According to HSE06+SOC, mobile electrons in tetragonal Be2 S1 Se1 (P-4m2, no. 115) has a thermopower S with 1e+18 carriers/cm³ at 900 K of -524 μV K⁻¹, a thermopower S with 1e+19 carriers/cm³ at 900 K of -330 μV K⁻¹ and a thermopower S with 1e+20 carriers/cm³ at 900 K of -164 μV K⁻¹.

According to HSE06+SOC, mobile electrons in hexagonal H14 Mg3 Yb4 (P-62m, no. 189) has a thermopower S with 1e+18 carriers/cm³ at 900 K of -730 μV K⁻¹, a thermopower S with 1e+19 carriers/cm³ at 900 K of -532 μV K⁻¹, a thermopower S with 1e+20 carriers/cm³ at 900 K of -335 μV K⁻¹ and a thermopower S with 1e+21 carriers/cm³ at 900 K of -151 μV K⁻¹.

At the r2SCAN+SOC level, hole-type charge carriers in monoclinic P3 Rh1 Si3 (P21, no. 4) shows a thermopower S with 1e+18 carriers/cm³ at 900 K of 704 μV K⁻¹, a thermopower S with 1e+19 carriers/cm³ at 900 K of 512 μV K⁻¹, a thermopower S with 1e+20 carriers/cm³ at 900 K of 315 μV K⁻¹ and a thermopower S with 1e+21 carriers/cm³ at 900 K of 128 μV K⁻¹.

According to r2SCAN+SOC, holes in Ga2Te3 (I41md) (remark: The undoped crystal's own electrons and holes change the coefficient by 10 μV/K or more up to 10¹⁸ per cm³ at 900 K, and the second set's often at heavier doping and lower temperature too. Those values hang on the gap, and on giving electrons and holes the same relaxation time. r2SCAN usually makes a gap too narrow. HSE06 gives these bands a gap of 1.41 eV) has a thermopower S with 1e+18 carriers/cm³ at 900 K of 560 μV K⁻¹, a thermopower S with 1e+19 carriers/cm³ at 900 K of 402 μV K⁻¹, a thermopower S with 1e+20 carriers/cm³ at 900 K of 226 μV K⁻¹ and a thermopower S with 1e+21 carriers/cm³ at 900 K of 93 μV K⁻¹.

According to r2SCAN+SOC, mobile electrons in orthorhombic Al2 Ba1 N4 O4 Si3 (Cmc21, no. 36) has a thermopower S with 1e+18 carriers/cm³ at 900 K of -571 μV K⁻¹, a thermopower S with 1e+19 carriers/cm³ at 900 K of -374 μV K⁻¹, a thermopower S with 1e+20 carriers/cm³ at 900 K of -188 μV K⁻¹ and a thermopower S with 1e+21 carriers/cm³ at 900 K of -58 μV K⁻¹.

At the HSE06+SOC level, mobile electrons in tetragonal Ag1 Al1 Ge1 O4 (I-4, no. 82) shows a thermopower S with 1e+18 carriers/cm³ at 900 K of -523 μV K⁻¹, a thermopower S with 1e+19 carriers/cm³ at 900 K of -326 μV K⁻¹ and a thermopower S with 1e+20 carriers/cm³ at 900 K of -147 μV K⁻¹.

At the HSE06+SOC level, mobile electrons in orthorhombic Nb1 Rh2 Sb2 Y1 (Pmn21, no. 31) shows a thermopower S with 1e+18 carriers/cm³ at 900 K of -633 μV K⁻¹, a thermopower S with 1e+19 carriers/cm³ at 900 K of -498 μV K⁻¹, a thermopower S with 1e+20 carriers/cm³ at 900 K of -307 μV K⁻¹ and a thermopower S with 1e+21 carriers/cm³ at 900 K of -148 μV K⁻¹.

At the r2SCAN+SOC level, mobile electrons in trigonal neodymium oxyselenide (P-3m1, no. 164) shows a thermopower S with 1e+18 carriers/cm³ at 900 K of -638 μV K⁻¹, a thermopower S with 1e+19 carriers/cm³ at 900 K of -441 μV K⁻¹, a thermopower S with 1e+20 carriers/cm³ at 900 K of -248 μV K⁻¹ and a thermopower S with 1e+21 carriers/cm³ at 900 K of -93 μV K⁻¹.

At the HSE06+SOC level, hole-type charge carriers in trigonal Mg3 Nb6 O11 (P-3m1, no. 164) shows a thermopower S with 1e+18 carriers/cm³ at 900 K of 577 μV K⁻¹, a thermopower S with 1e+19 carriers/cm³ at 900 K of 588 μV K⁻¹, a thermopower S with 1e+20 carriers/cm³ at 900 K of 394 μV K⁻¹ and a thermopower S with 1e+21 carriers/cm³ at 900 K of 205 μV K⁻¹.

At the r2SCAN+SOC level, hole-type charge carriers in cubic platinum diarsenide (Pa-3, no. 205) (remark: The undoped crystal's own electrons and holes change the coefficient by 10 μV/K or more up to 10¹⁹ per cm³ at 600 K and up to 10¹⁹ at 900 K, and the second set's often at heavier doping and lower temperature too. Those values hang on the gap, and on giving electrons and holes the same relaxation time. r2SCAN usually makes a gap too narrow. HSE06 gives these bands a gap of 0.64 eV) shows a thermopower S with 1e+18 carriers/cm³ at 900 K of 22 μV K⁻¹, a thermopower S with 1e+19 carriers/cm³ at 900 K of 190 μV K⁻¹, a thermopower S with 1e+20 carriers/cm³ at 900 K of 282 μV K⁻¹ and a thermopower S with 1e+21 carriers/cm³ at 900 K of 122 μV K⁻¹.

At the HSE06+SOC level, electrons in anti-CdCl2-type Cs2O (R-3m) shows a thermopower S with 1e+18 carriers/cm³ at 900 K of -514 μV K⁻¹, a thermopower S with 1e+19 carriers/cm³ at 900 K of -318 μV K⁻¹ and a thermopower S with 1e+20 carriers/cm³ at 900 K of -140 μV K⁻¹.

According to r2SCAN+SOC, hole-type charge carriers in rhombohedral Au1 P1 Si1 (R3m, no. 160) (remark: The undoped crystal's own electrons and holes change the coefficient by 10 μV/K or more up to 10¹⁹ per cm³ at 900 K, and the second set's often at heavier doping and lower temperature too. Those values hang on the gap, and on giving electrons and holes the same relaxation time. r2SCAN usually makes a gap too narrow. HSE06 gives these bands a gap of 1.34 eV) has a thermopower S with 1e+18 carriers/cm³ at 900 K of 308 μV K⁻¹, a thermopower S with 1e+19 carriers/cm³ at 900 K of 628 μV K⁻¹, a thermopower S with 1e+20 carriers/cm³ at 900 K of 440 μV K⁻¹ and a thermopower S with 1e+21 carriers/cm³ at 900 K of 242 μV K⁻¹.

According to HSE06, mobile electrons in monoclinic C3 N6 Sm2 (C2/m, no. 12) has a thermopower S with 1e+18 carriers/cm³ at 900 K of -690 μV K⁻¹, a thermopower S with 1e+19 carriers/cm³ at 900 K of -492 μV K⁻¹, a thermopower S with 1e+20 carriers/cm³ at 900 K of -294 μV K⁻¹ and a thermopower S with 1e+21 carriers/cm³ at 900 K of -99 μV K⁻¹.

According to HSE06+SOC, mobile electrons in hexagonal lanthanum heptatantalate (P-6c2, no. 188) has a thermopower S with 1e+18 carriers/cm³ at 900 K of -726 μV K⁻¹, a thermopower S with 1e+19 carriers/cm³ at 900 K of -528 μV K⁻¹, a thermopower S with 1e+20 carriers/cm³ at 900 K of -331 μV K⁻¹ and a thermopower S with 1e+21 carriers/cm³ at 900 K of -143 μV K⁻¹.

At the HSE06+SOC level, mobile electrons in orthorhombic Ba1 Ca1 Ge1 (Pnma, no. 62) shows a thermopower S with 1e+18 carriers/cm³ at 900 K of -305 μV K⁻¹, a thermopower S with 1e+19 carriers/cm³ at 900 K of -328 μV K⁻¹, a thermopower S with 1e+20 carriers/cm³ at 900 K of -171 μV K⁻¹ and a thermopower S with 1e+21 carriers/cm³ at 900 K of -78 μV K⁻¹.

According to r2SCAN+SOC, electrons in HfSe2 (R-3m) (remark: The undoped crystal's own electrons and holes change the coefficient by 10 μV/K or more up to 10¹⁸ per cm³ at 600 K and up to 10¹⁹ at 900 K, and the second set's often at heavier doping and lower temperature too. Those values hang on the gap, and on giving electrons and holes the same relaxation time. r2SCAN usually makes a gap too narrow. HSE06 gives these bands a gap of 0.83 eV) has a thermopower S with 1e+18 carriers/cm³ at 900 K of -94 μV K⁻¹, a thermopower S with 1e+19 carriers/cm³ at 900 K of -346 μV K⁻¹, a thermopower S with 1e+20 carriers/cm³ at 900 K of -292 μV K⁻¹ and a thermopower S with 1e+21 carriers/cm³ at 900 K of -125 μV K⁻¹.

According to r2SCAN+SOC, mobile electrons in monoclinic Er1 Li1 O2 (P21/c, no. 14) has a thermopower S with 1e+18 carriers/cm³ at 900 K of -539 μV K⁻¹, a thermopower S with 1e+19 carriers/cm³ at 900 K of -342 μV K⁻¹ and a thermopower S with 1e+20 carriers/cm³ at 900 K of -160 μV K⁻¹.

At the r2SCAN+SOC level, holes in Hf2ZrPt4Sb4 (I-42m) (remark: The undoped crystal's own electrons and holes change the coefficient by 10 μV/K or more up to 10¹⁸ per cm³ at 900 K, and the second set's often at heavier doping and lower temperature too. Those values hang on the gap, and on giving electrons and holes the same relaxation time. HSE06 gives these bands a gap of 1.33 eV) shows a thermopower S with 1e+18 carriers/cm³ at 900 K of 663 μV K⁻¹, a thermopower S with 1e+19 carriers/cm³ at 900 K of 509 μV K⁻¹, a thermopower S with 1e+20 carriers/cm³ at 900 K of 315 μV K⁻¹ and a thermopower S with 1e+21 carriers/cm³ at 900 K of 138 μV K⁻¹.

At the HSE06+SOC level, holes in Na4SnO3 (Cc) shows a thermopower S with 1e+18 carriers/cm³ at 900 K of 737 μV K⁻¹, a thermopower S with 1e+19 carriers/cm³ at 900 K of 538 μV K⁻¹, a thermopower S with 1e+20 carriers/cm³ at 900 K of 341 μV K⁻¹ and a thermopower S with 1e+21 carriers/cm³ at 900 K of 146 μV K⁻¹.

According to r2SCAN+SOC, mobile electrons in monoclinic Al1 Cu1 Se1 Te1 (Cc, no. 9) has a thermopower S with 1e+18 carriers/cm³ at 900 K of -444 μV K⁻¹, a thermopower S with 1e+19 carriers/cm³ at 900 K of -265 μV K⁻¹ and a thermopower S with 1e+20 carriers/cm³ at 900 K of -178 μV K⁻¹.

According to r2SCAN+SOC, hole-type charge carriers in monoclinic Cd5 Hg1 O6 (C2/m, no. 12) (remark: The undoped crystal's own electrons and holes change the coefficient by 10 μV/K or more up to 10²¹ per cm³ at 300 K, up to 10²¹ at 600 K and up to 10²¹ at 900 K, and the second set's often at heavier doping and lower temperature too. Those values hang on the overlap, and on giving electrons and holes the same relaxation time. r2SCAN can close a real gap) has a thermopower S with 1e+18 carriers/cm³ at 900 K of -1 μV K⁻¹, a thermopower S with 1e+19 carriers/cm³ at 900 K of 1 μV K⁻¹, a thermopower S with 1e+20 carriers/cm³ at 900 K of 15 μV K⁻¹ and a thermopower S with 1e+21 carriers/cm³ at 900 K of 105 μV K⁻¹.

According to HSE06+SOC, holes in Sn5O2(PO4)2 (P-1) has a thermopower S with 1e+18 carriers/cm³ at 900 K of 753 μV K⁻¹, a thermopower S with 1e+19 carriers/cm³ at 900 K of 555 μV K⁻¹, a thermopower S with 1e+20 carriers/cm³ at 900 K of 358 μV K⁻¹ and a thermopower S with 1e+21 carriers/cm³ at 900 K of 172 μV K⁻¹.

According to r2SCAN+SOC, mobile electrons in monoclinic F8 Ge2 Sn1 (C2/m, no. 12) has a thermopower S with 1e+18 carriers/cm³ at 900 K of -743 μV K⁻¹, a thermopower S with 1e+19 carriers/cm³ at 900 K of -544 μV K⁻¹, a thermopower S with 1e+20 carriers/cm³ at 900 K of -346 μV K⁻¹ and a thermopower S with 1e+21 carriers/cm³ at 900 K of -151 μV K⁻¹.

According to HSE06+SOC, mobile electrons in orthorhombic B2 Ca1 Rh2 (Fddd, no. 70) has a thermopower S with 1e+18 carriers/cm³ at 900 K of 13 μV K⁻¹, a thermopower S with 1e+19 carriers/cm³ at 900 K of 13 μV K⁻¹, a thermopower S with 1e+20 carriers/cm³ at 900 K of 11 μV K⁻¹ and a thermopower S with 1e+21 carriers/cm³ at 900 K of -9 μV K⁻¹.